Calculated properties

Ca2Sn4SeS5 [Cmmm, orthorhombic] by mBEEF (remark: doubtful: the cell and its end members may not have kept one structure) → ΔE_mix vs. I4/mmm CaSn2S3 and I4/mmm CaSn2Se3 14.42 meV per atom